DFT results

Sc3Ni2Hg in P4/mmm
functional: HSE12s
calculated band gap: 0.00 eV

Sr2Sb2O4BrCl in Pm, 1 + 1 superlattice
functional: HSE06
calculated band gap: 4.43 eV

MgCd2HgS4 in I-42m, (001) plane strained biaxially by -0.5%
functional: HSE06
calculated band gap: 2.20 eV

HfSnS4 in C2/m
functional: PBEsol
remark: doubtful: the gap is so narrow that the bands may be crossed or inverted
calculated band gap: 0.04 eV